Simulation summary

With DFT (PBEsol), we obtain for hexagonal cerium(III) oxide ((11-20) plane strained biaxially by -4.5%) a net spin moment of 0.40 μB per atom.
With DFT (r2SCAN), we obtain for AlCeBO5 (#14) a mean atomic volume of 11.3 Å3/atom.
Calculations on In2Li2GeSe6 (#9) with r2SCAN+rVV10 yield a dNN(Ge–Se) of 2.32 Å, a dNN(In–Se) of 2.60 Å and a dNN(Li–Se) of 2.64 Å.
Calculations on hole carriers in ScAgCaF6 (#102) with r2SCAN with spin–orbit coupling (remark: The holes are so heavy that they may hop rather than move in bands, which the calculation assumes) yield a thermoelectric power (TEP) at 900 K with doping of 1e+18 per cubic centimetre of 830 μV/K, a thermoelectric power (TEP) at 900 K with doping of 1e+19 per cubic centimetre of 631 μV/K, a thermoelectric power (TEP) at 900 K with doping of 1e+20 per cubic centimetre of 432 μV/K and a thermoelectric power (TEP) at 900 K with doping of 1e+21 per cubic centimetre of 229 μV/K.